- tetragonal BaN₂Zr (P4/nmm), temperature: 300: Boltzmann equation in PET-MAD, on a structure that the potential relaxed and DFT didn't off-diagonal fraction κOD/κL at room temperature (phonon Boltzmann transport, MLFF) 3 %, four-phonon scattering fraction for heat-carrying phonons at room temperature (BTE, MLIP) 15 %, MLIP-BTE mean free path Λ50 at 50% thermal conductivity accumulation at room temperature 11.9 nm
- tetragonal Na₄O₅U (I4/m), temperature: 300: Boltzmann equation in PET-OMat, on a structure that the potential relaxed and DFT didn't off-diagonal fraction κOD/κL at room temperature (phonon Boltzmann transport, MLFF) 6 %, four-phonon scattering fraction for heat-carrying phonons at room temperature (BTE, MLIP) 11 %, MLIP-BTE mean free path Λ50 at 50% thermal conductivity accumulation at room temperature 36.3 nm
- LuWN3 (C2/m), temperature: 300, grain: 50: Boltzmann equation in PET-MAD, on a structure that the potential relaxed and DFT didn't off-diagonal fraction κOD/κL at room temperature (phonon Boltzmann transport, MLFF) 3 %, four-phonon scattering fraction for heat-carrying phonons at room temperature (BTE, MLIP) 5 %, MLIP-BTE mean free path Λ50 at 50% thermal conductivity accumulation at room temperature 24.3 nm, mean LTC in 50 nm grains at room temperature from Boltzmann transport calculations using a machine-learned force field 3.94 W/mK
- trigonal O₆Tm₂U (P321), temperature: 300: Boltzmann equation in PET-OMat, on a structure that the potential relaxed and DFT didn't off-diagonal fraction κOD/κL at room temperature (phonon Boltzmann transport, MLFF) 10 %, four-phonon scattering fraction for heat-carrying phonons at room temperature (BTE, MLIP) 3 %, MLIP-BTE mean free path Λ50 at 50% thermal conductivity accumulation at room temperature 49.0 nm